Computed values

r2SCAN gives Rh7Ga3 in C2/m an electronic density of states at the Fermi level N(E$_{F}$) of 0.64 per eV per atom. r2SCAN gives cubic SnNbCo$_{2}$ in No. 225 an electronic density of states at the Fermi level N(E$_{F}$) of 0.35 per eV per atom. r2SCAN predicts that hexagonal Co$_{6}$YAs$_{4}$ in No. 187 has an electronic density of states at the Fermi level N(E$_{F}$) of 0.41 per eV per atom. r2SCAN gives tetragonal ZnRh$_{2}$Zr$_{3}$ in No. 123 an electronic density of states at the Fermi level N(E$_{F}$) of 0.71 per eV per atom. r2SCAN predicts that Co3In2Ge2 in C2/m has an electronic density of states at the Fermi level N(E$_{F}$) of 0.42 per eV per atom. r2SCAN gives tetragonal Al$_{4}$Pt$_{3}$RhY$_{2}$ in No. 115 an electronic density of states at the Fermi level N(E$_{F}$) of 0.64 per eV per atom. r2SCAN+rVV10 predicts that cubic ZrAu$_{3}$Te$_{4}$ in No. 215 has an electronic density of states at the Fermi level N(E$_{F}$) of 0.49 per eV per atom. r2SCAN gives tetragonal GaMnGe in No. 129 an electronic density of states at the Fermi level N(E$_{F}$) of 0.43 per eV per atom.